With DFT-r2SCAN, we obtain for the strontium rhodium boride Sr2Rh5B4 (space group Fmmm) an rms displacement u_rms of Sr along [100] at T = 298 K of 0.085 Å, an rms displacement u_rms of Sr along [010] at T = 298 K of 0.075 Å, a root mean square atomic displacement (Sr, ∥ c, 298 K) of 0.081 Å, an rms displacement u_rms of Rh along [100] at T = 298 K of 0.058 Å, an rms displacement u_rms of Rh along [010] at T = 298 K of 0.066 Å and a root mean square atomic displacement (Rh, ∥ c, 298 K) of 0.064 Å.